Crystal & Symmetry & Method & Entropy of lattice vibrations at 50 K [J/(mol K)] & Entropy of lattice vibrations at 100 K [J/(mol K)] & Entropy of lattice vibrations at 200 K [J/(mol K)] & Entropy of lattice vibrations at 298 K [J/(mol K)] & Entropy of lattice vibrations at 600 K [J/(mol K)] & Entropy of lattice vibrations at 1000 K [J/(mol K)] & lab value \\
\hline
CaAgScS$_{3}$ & P2$_{1}$/m & DFT (r2SCAN) & 23.4 & 66.0 & 141.0 & 194.4 & 294.6 & 370.2 & - \\
calcium scandate (CaSc$_{2}$O$_{4}$) & Pnma & DFT (r2SCAN) & 2.8 & 20.3 & 72.8 & 121.8 & 228.2 & 313.6 & - \\
GaNaTe2 & I4/mcm & r²SCAN+rVV10 & 32.4 & 77.6 & 138.0 & 176.0 & 244.8 & 295.6 & - \\
Cu2CrTe4 & I-42m & r²SCAN+rVV10 & 58.8 & 130.9 & 231.0 & 296.8 & 415.8 & 504.7 & - \\
SrCaZnN$_{2}$ & I4mm & DFT (r2SCAN) & 9.5 & 37.5 & 91.0 & 131.0 & 210.5 & 272.5 & - \\
SrCo$_{2}$(PO$_{4}$)$_{2}$ & P$\bar{1}$ & r²SCAN+U & 21 & 72 & 169 & 248 & 426 & 578 & - \\
titanium oxybromide (TiOBr) & Pmmn & r²SCAN+U+rVV10 & 9.0 & 25.5 & 56.1 & 79.5 & 127.2 & 164.4 & - \\
cobalt triphosphide (CoP$_{3}$) & Im$\bar{3}$ & DFT (r2SCAN) & 1.2 & 9.2 & 39.2 & 68.0 & 129.6 & 178.8 & standard entropy = 98.4 J/(mol K) (298 K) \\
NaNi(SO$_{4}$)F & C2/c & r²SCAN+U & 15.2 & 46.4 & 108.0 & 159.2 & 270.4 & 364.8 & - \\
LuTiO$_{3}$Cl & C2/m & DFT (r2SCAN) & 10.8 & 36.6 & 89.4 & 132.6 & 224.4 & 297.6 & - \\
copper bismuth oxide (Bi$_{2}$CuO$_{4}$) & I4cm & DFT (r2SCAN) & 22.4 & 58.8 & 124.6 & 177.1 & 285.6 & 371.7 & - \\
AgCrHfS$_{4}$ & Imma & DFT (r2SCAN) & 27.3 & 72.1 & 154.0 & 214.2 & 329.7 & 417.2 & - \\